Q: What does PBEsol+DMFT give for hexagonal AlB$_4$Ti (space group No. 191) (ε$_{biax}$ = +1.5% in the (11-20) plane)?
A: The electronic heat capacity coefficient is 3.138 mJ/(mol K²).